{"compound": "Hg2Mn3S2Te3", "space_group": "R3m", "method": "PET-OMat-S (machine-learned potential)", "remark": "not the ground state", "min. optical phonon freq. at Γ (imag. as negative) [cm^-1]": 14.22}
{"compound": "A15 V3Si", "space_group": "Pm-3n", "system": "+1.6% uniaxial strain along [111], other dimensions held", "method": "r²SCAN", "min. optical phonon freq. at Γ (imag. as negative) [cm^-1]": 108.7}